{"compound": "VP₂O₇", "space_group": "Fdd2", "method": "r²SCAN+U shifted to the HSE06 gap", "refractive index at 589 nm (along a)": 1.63, "refractive index at 589 nm (along b)": 1.63, "refractive index at 589 nm (along c)": 1.79}
{"compound": "UCrSe₄", "space_group": "P2/m", "method": "r²SCAN+rVV10 shifted to the HSE06 gap", "refractive index at 589 nm (nearly perpendicular to the ab plane)": 3.03, "refractive index at 589 nm (at 5° from a)": 3.77, "refractive index at 589 nm (along b)": 4.04}
{"compound": "ZnGeO3", "space_group": "C2/c", "method": "r²SCAN shifted to the HSE06 gap", "refractive index at 589 nm (at 33° from a)": 1.87, "refractive index at 589 nm (along b)": 1.88, "refractive index at 589 nm (at 46° from c)": 1.90}
{"compound": "GaSr₃Sb₃", "space_group": "P2₁/c", "method": "r²SCAN+rVV10 shifted to the HSE06 gap", "refractive index at 589 nm (along b)": 4.00, "refractive index at 589 nm (at 8° from a)": 4.04, "refractive index at 589 nm (nearly perpendicular to the ab plane)": 4.16}
{"compound": "SrPdCr2O8", "space_group": "P-3", "method": "r²SCAN shifted to the HSE06 gap", "refractive index at 589 nm (across c)": 2.56, "refractive index at 589 nm (along c)": 2.40}
{"compound": "ZrCs₂Ge₃O₉", "space_group": "P6₃/m", "method": "r²SCAN shifted to the HSE06 gap", "refractive index at 589 nm (across c)": 1.74, "refractive index at 589 nm (along c)": 1.78}
{"compound": "LiAm(CN2)2", "space_group": "P21/m", "method": "r²SCAN shifted to the HSE06 gap", "refractive index at 589 nm (along b)": 2.22, "refractive index at 589 nm (at 22° from c)": 2.57, "refractive index at 589 nm (at 11° from a)": 2.71}
{"compound": "Hg₂LiIO₆", "space_group": "R-3", "method": "r²SCAN shifted to the HSE06 gap", "refractive index at 589 nm (across c)": 2.23, "refractive index at 589 nm (along c)": 2.12}
{"compound": "BaCoS2", "space_group": "P21/m", "method": "r²SCAN shifted to the HSE06 gap", "refractive index at 589 nm (nearly perpendicular to the ab plane)": 2.67, "refractive index at 589 nm (at 8° from a)": 3.04, "refractive index at 589 nm (at 9° from b)": 3.66}
{"compound": "Gd2S3-type Y2O3", "space_group": "Pnma", "method": "r²SCAN shifted to the HSE06 gap", "refractive index at 589 nm (along a)": 2.04, "refractive index at 589 nm (along b)": 2.09, "refractive index at 589 nm (along c)": 2.05, "observed": "Y2O3 (Ia-3): refractive index 1.92 (average index); Y2O3 (cubic C-type (bixbyite), Ia-3): refractive index 1.89 (at 1050 nm)"}
{"compound": "CrTlK₂Br₆", "space_group": "P2₁/c", "method": "r²SCAN+U+rVV10 shifted to the HSE06 gap", "refractive index at 589 nm (at 7° from a)": 2.12, "refractive index at 589 nm (nearly perpendicular to the ab plane)": 2.15, "refractive index at 589 nm (along b)": 2.17}
{"compound": "GaPt₂Hf₂Sb", "space_group": "I-42d", "method": "r²SCAN shifted to the HSE06 gap", "refractive index at 589 nm (across c)": 5.07, "refractive index at 589 nm (along c)": 5.08}
{"compound": "UAgRbSe₃", "space_group": "Cmcm", "method": "r²SCAN+rVV10 shifted to the HSE06 gap", "refractive index at 589 nm (along a)": 2.82, "refractive index at 589 nm (along b)": 2.35, "refractive index at 589 nm (along c)": 2.73}
{"compound": "Zr₂HfS₆", "space_group": "C2/m", "method": "r²SCAN+rVV10 shifted to the HSE06 gap", "refractive index at 589 nm (at 29° from a)": 2.92, "refractive index at 589 nm (along b)": 3.47, "refractive index at 589 nm (at 43° from c)": 3.48}
{"compound": "Mg2Sn3O8", "space_group": "C2/m", "method": "r²SCAN shifted to the HSE06 gap", "refractive index at 589 nm (perpendicular to the bc plane)": 1.81, "refractive index at 589 nm (along b)": 1.86, "refractive index at 589 nm (along c)": 1.87}
{"compound": "C₅H₉ClN₆O₂", "space_group": "P2₁", "method": "r²SCAN+rVV10 shifted to the HSE06 gap", "refractive index at 589 nm (at 56° from c)": 1.61, "refractive index at 589 nm (along b)": 1.81, "refractive index at 589 nm (at 32° from a)": 2.14}
{"compound": "MgSbS₂Br", "space_group": "C2/m", "method": "r²SCAN+rVV10 shifted to the HSE06 gap", "refractive index at 589 nm (at 36° from c)": 2.55, "refractive index at 589 nm (at 38° from a)": 2.94, "refractive index at 589 nm (along b)": 2.98}
{"compound": "Tm₂GeAt₂", "space_group": "P-3m1", "method": "r²SCAN+rVV10 shifted to the HSE06 gap", "refractive index at 589 nm (across c)": 3.02, "refractive index at 589 nm (along c)": 3.26}
{"compound": "Ba2UN3", "space_group": "Cmme", "method": "r²SCAN shifted to the HSE06 gap", "refractive index at 589 nm (along a)": 2.84, "refractive index at 589 nm (along b)": 2.62, "refractive index at 589 nm (along c)": 2.76}
{"compound": "Sm₂BaTe₄", "space_group": "Pnma", "method": "r²SCAN+rVV10 shifted to the HSE06 gap", "refractive index at 589 nm (along a)": 3.18, "refractive index at 589 nm (along b)": 3.39, "refractive index at 589 nm (along c)": 3.28}
{"compound": "V₂SiTe₄", "space_group": "P2₁/c", "method": "r²SCAN+rVV10 shifted to the HSE06 gap", "refractive index at 589 nm (nearly perpendicular to the ab plane)": 3.89, "refractive index at 589 nm (at 7° from a)": 4.61, "refractive index at 589 nm (along b)": 4.53}
{"compound": "AcPm₂Tl₃Te₆", "space_group": "C2/m", "method": "r²SCAN+rVV10 shifted to the HSE06 gap", "refractive index at 589 nm (along b)": 3.40, "refractive index at 589 nm (at 11° from a)": 3.40, "refractive index at 589 nm (at 29° from c)": 3.42}
{"compound": "AcAl(PO4)2", "space_group": "C2/m", "method": "r²SCAN shifted to the HSE06 gap", "refractive index at 589 nm (at 10° from a)": 1.67, "refractive index at 589 nm (along b)": 1.68, "refractive index at 589 nm (at 15° from c)": 1.71}
{"compound": "K₂BaC₂O₆", "space_group": "R-3m", "method": "r²SCAN shifted to the HSE06 gap", "refractive index at 589 nm (across c)": 1.62, "refractive index at 589 nm (along c)": 1.50}